Compound; Symmetry; System; Method; Result
Li₃GaAs₂; Cmce, no. 64; temperature: 300, grain: 50; DFT (r2SCAN); "lattice thermal conductivity along the c axis at 300 K (BTE, r2SCAN) 5.36 W/(m K); ratio of polycrystalline to single-crystal lattice thermal conductivity for 50 nm grains at 300 K in r2SCAN 53 %"
TaO₂I; Cmcm, no. 63; temperature: 300; r²SCAN+rVV10; lattice thermal conductivity along the c axis at 300 K (BTE, r2SCAN) 16.05 W/(m K)